{"compound": "CsPm(SeO4)2", "space_group": "P-3", "method": "r²SCAN", "DOS effective mass md* of the conduction band [m_0]": 0.62, "CB effective density of states at 300 K [cm^-3]": 1.2e+19, "splitting between the lowest and second-lowest conduction bands [eV]": 1.11, "valence-band hole effective mass [m_0]": 7.2, "mh* (DOS) [m_0]": 11, "effective valence band density of states (300 K) [cm^-3]": 9.7e+20}
{"compound": "Fd-3m HfMo2(111) on F-43m InSb(111)A", "method": "r2SCAN+rVV10", "remark": "this method failed a lab check: work of separation", "work of separation [J/m^2]": 3.05}
{"compound": "Cu5Mn2O2(PO4)4", "space_group": "C2", "method": "r2SCAN+U", "energy above hull (E_hull) [meV/atom]": 0.0, "volumetric mass density [g/cm³]": 4.27}
{"compound": "Heusler Ru2MnSn (111)", "system": "outermost layer half a plane of Ru, subsurface Mn", "method": "r²SCAN", "WF [eV]": 4.16}
{"compound": "ZrTaN", "space_group": "P4/nmm", "method": "PBEsol with spin–orbit coupling", "plasma energy ħω_p [eV]": 5.1, "rms electron speed at EF [×10⁶ m/s]": 0.53, "Allen–Dynes logarithmically averaged phonon energy [meV]": 21, "root-mean-square phonon energy ħω_2 weighted by electron–phonon coupling [meV]": 33, "λ⟨ω²⟩ [meV²]": 520, "energy below which phonons contribute 50% of the EPC constant λ [meV]": 20}
{"compound": "IrSF", "space_group": "P3m1", "system": "electrons in the conduction band", "method": "r2SCAN with spin–orbit coupling", "remark": "The undoped crystal's own electrons and holes change the coefficient by 10 μV/K or more up to 10¹⁸ per cm³ at 900 K, and the second set's often at heavier doping and lower temperature too. Those values hang on the gap, and on giving electrons and holes the same relaxation time. r2SCAN usually makes a gap too narrow. HSE06 gives these bands a gap of 1.90 eV", "Seebeck coefficient at 600 K and a carrier concentration of 1e+18 cm⁻³ [uV/K]": -785, "Seebeck coefficient at 600 K and a carrier concentration of 1e+19 cm⁻³ [uV/K]": -586, "Seebeck coefficient at 600 K and a carrier concentration of 1e+20 cm⁻³ [uV/K]": -388, "Seebeck coefficient at 600 K and a carrier concentration of 1e+21 cm⁻³ [uV/K]": -192}
{"compound": "SrCaSn", "space_group": "F-43m", "method": "HSE", "calculated smallest direct band-gap energy Eg,dir [eV]": 1.04, "calculated band gap in the presence of spin-orbit coupling [eV]": 0.97, "calculated minimum vertical band gap in the presence of SOC [eV]": 0.97}
{"compound": "La4C5", "space_group": "Pbam", "system": "La vacancy (V(La)) diffusion, path: the easiest that leads in all three directions", "method": "r2SCAN on a learned potential's paths", "energy barrier for 3D migration [eV]": 1.49}
{"compound": "Ag3VSe2S2", "space_group": "Cmm2", "system": "valence-band holes", "method": "HSE06 with spin–orbit coupling", "max. power factor/τ (T = 300 K) [×10¹⁰ W/(m K² s)]": 14, "max. power factor/τ (T = 600 K) [×10¹⁰ W/(m K² s)]": 38, "max. power factor/τ (T = 900 K) [×10¹⁰ W/(m K² s)]": 59}
{"compound": "BaAu2GeSeS3", "space_group": "P1", "system": "electrons", "method": "r2SCAN with spin–orbit coupling", "remark": "The undoped crystal's own electrons and holes change the coefficient by 10 μV/K or more up to 10¹⁸ per cm³ at 900 K, and the second set's often at heavier doping and lower temperature too. Those values hang on the gap, and on giving electrons and holes the same relaxation time. r2SCAN usually makes a gap too narrow. HSE06 gives these bands a gap of 1.44 eV", "Seebeck coefficient at 300 K and a carrier concentration of 1e+18 cm⁻³ [uV/K]": -377, "Seebeck coefficient at 300 K and a carrier concentration of 1e+19 cm⁻³ [uV/K]": -197, "Seebeck coefficient at 300 K and a carrier concentration of 1e+20 cm⁻³ [uV/K]": -84, "Seebeck coefficient at 300 K and a carrier concentration of 1e+21 cm⁻³ [uV/K]": -33}
{"compound": "Zr3Co8Cu", "space_group": "R3m", "method": "r²SCAN", "electron occupation of the 4d subshell per zirconium atom": 3.2, "occupied Zr 4d band center relative to the Fermi level [eV]": -2.69, "electron occupation of the 3d subshell per cobalt atom": 7.8, "occupied Co 3d band center relative to the Fermi level [eV]": -2.58, "electron occupation of the 3d subshell per copper atom": 9.7, "occupied Cu 3d band center relative to the Fermi level [eV]": -2.97}
{"compound": "SnCdO2", "space_group": "P21/m", "method": "SevenNet-0 (machine-learned potential)", "E_form [eV per atom]": -1.14}
{"compound": "Ta2Ru5SnB2", "space_group": "P4/mbm", "method": "r²SCAN", "mean Ta Bader volume [Å3]": 13.4, "mean Ru Bader volume [Å3]": 15.5, "mean Sn Bader volume [Å3]": 14.4, "mean B Bader volume [Å3]": 7.2}
{"compound": "NaBaB9O15", "space_group": "R3c", "method": "HSE", "calculated E_gap [eV]": 7.31}
{"compound": "C26H24MnN6O2S2", "space_group": "P-1", "system": "(001) surface, ending in half a plane of Mn over H, CN, N, C, C2H and HN, from the bulk band edges", "method": "HSE", "surface EA [eV]": 2.95}
{"compound": "Ho2CuS", "space_group": "Cmcm", "method": "RPA on RPBE's orbitals, for r2SCAN's lowest face", "surface energy γ (RPA) [J/m^2]": 0.91}
{"compound": "CaAgAsS4", "space_group": "I-4", "method": "HSE06+BSE", "EB of the lowest-lying direct exciton [eV]": 0.698}
{"compound": "Hf6C2ON3", "space_group": "C2/m", "method": "r²SCAN", "C_abs/V of a small sphere in water (400–700 nm) [μm²/μm³]": 46, "C_abs/V of a small sphere in water (700–1350 nm) [μm²/μm³]": 2.7}
{"compound": "2-manganese tetraphosphide", "system": "on the r2SCAN structure", "method": "r2SCAN0", "calculated smallest direct band-gap energy Eg,dir [eV]": 2.59, "observed": "MnP4 (monoclinic 8-layer (8L), C2/c): band gap = 0.28 eV (single crystal, thermal gap, twice the resistivity activation energy, resistivity vs temperature)"}
{"compound": "LaMgPt4", "space_group": "F-43m", "method": "PBEsol with spin–orbit coupling", "phonon energy at which the cumulative resistivity at 77 K reaches 50% of its total [meV]": 7.0}
{"compound": "CaSn2N2", "space_group": "R-3m", "method": "r2SCAN+rVV10 shifted to the HSE06 gap", "calculated optical absorption onset relative to Eg [eV]": 0.29, "E_onset (direct absorption, α = 10/μm) [eV]": 2.54, "direct absorption coefficient at 589 nm [per μm]": 0.61, "theoretical maximum power conversion efficiency of a 0.5 μm thick solar cell from direct absorption [%]": 17.6}
{"compound": "URu2Si2", "space_group": "I4/mmm", "method": "r2SCANh", "net magnetic moment μ [μB/atom]": 0.52}
{"compound": "Ag5(PO4)F2", "space_group": "Amm2", "method": "r²SCAN", "E_form [eV per atom]": -1.19}
{"compound": "β-gallium sesquioxide", "system": "Hf(Ga)–Ge(Ga)", "method": "PBE0", "remark": "at or just beyond a band edge in HSE06", "ε(2+/0) − Ev [eV]": 4.60, "Ec − ε(2+/0) [eV]": 0.30}